Computed values

Task: estimate the r2SCAN result for Au and In on each other's sites in EuAuIn [Pnma] (charge: 0).
Answer: energy cost of swapping two nearby atoms 0.56 eV

Q: What does r2SCAN give for a pair of Al_As and As_Al antisite defects in ordered AlAs$_{0.5}$P$_{0.5}$ [P$\bar{4}$m2] (charge: 0)?
A: The energy cost of swapping two nearby atoms is 4.98 eV.

Task: estimate the r2SCAN result for the S–V exchange defect in V$_{5}$S$_{4}$ [I4/m] (charge: 0).
Answer: energy cost of swapping two nearby atoms 5.56 eV

Q: What does r2SCAN give for a pair of Cu_W and W_Cu antisite defects in WCu$_{3}$O$_{6}$ [Pa$\bar{3}$] (charge: 0)?
A: The energy cost of swapping two nearby atoms is 3.57 eV.